Computed values

| crystal | space group | case | method | result | measured |
|---|---|---|---|---|---|
| NbS2Br2 | C2/m | - | DFT-r2SCAN | D_calc 4.06 g/cc; energy above the convex hull of competing phases -39 meV/atom; E_coh 4.01 eV per atom | - |
| Ac3HfAs5 | P-62m | - | DFT-r2SCAN | D_calc 8.55 g/cc; E_coh 4.92 eV per atom; electronic DOS g(EF) 0.204 per eV per atom | - |
| Tl3AsO4 | P6_3 | - | DFT-PBE | D_calc 6.32 g/cc; energy above the convex hull of competing phases -162 meV/atom; E_coh 3.76 eV per atom | - |
| La10Ru5Cl4 | C2/m | - | r2SCAN+rVV10 | D_calc 6.21 g/cc; energy above the convex hull of competing phases 43 meV/atom; E_coh 5.26 eV per atom; electronic DOS g(EF) 0.53 per eV per atom | - |
| PmSmN2 | R-3m | - | r2SCAN+rVV10 | D_calc 8.24 g/cc; energy above the convex hull of competing phases -1 meV/atom | - |
| LiInBi2 | P4/mmm | - | r2SCAN+rVV10 | D_calc 8.43 g/cc; E_coh 2.48 eV per atom; electronic DOS g(EF) 0.395 per eV per atom | - |
| ScMgB | P6_3/mmc | nonmagnetic calculation | DFT-r2SCAN | D_calc 2.65 g/cc; E_coh 4.42 eV per atom; electronic DOS g(EF) 0.79 per eV per atom | - |
| Cd2PI | P-4m2 | - | r2SCAN+rVV10 | D_calc 5.07 g/cc; E_coh 2.24 eV per atom | - |
| MgGa | Pm-3m | - | DFT-r2SCAN | D_calc 4.21 g/cc; energy above the convex hull of competing phases 60 meV/atom; E_coh 2.39 eV per atom; electronic DOS g(EF) 0.32 per eV per atom | - |
| GdIr2 | Fd-3m | - | DFT-r2SCAN | D_calc 16.62 g/cc; energy above the convex hull of competing phases -170 meV/atom; E_coh 6.92 eV per atom; electronic DOS g(EF) 0.45 per eV per atom | - |
| KAuO2 | Pmmm | - | DFT-r2SCAN | D_calc 6.96 g/cc; energy above the convex hull of competing phases -113 meV/atom | density 7.06 g/cm³ (X-ray powder diffraction) |
| Cs3Tl2Cl5 | Cmmm | - | r2SCAN+rVV10 | D_calc 5.21 g/cc; energy above the convex hull of competing phases 13 meV/atom; E_coh 3.24 eV per atom | - |
| Ca3YSb3 | Cc | - | r2SCAN+rVV10 | D_calc 4.64 g/cc; E_coh 4.06 eV per atom | - |
| LiVO2F | Cc | - | r2SCAN+U+rVV10 | D_calc 3.79 g/cc; energy above the convex hull of competing phases 99 meV/atom | - |
| Fe2P2O7 | P-1 | - | r2SCAN+U | D_calc 3.85 g/cc | - |
| Li3B4C4 | P-6m2 | - | r2SCAN+rVV10 | D_calc 2.06 g/cc; E_coh 5.83 eV per atom; electronic DOS g(EF) 0.172 per eV per atom | - |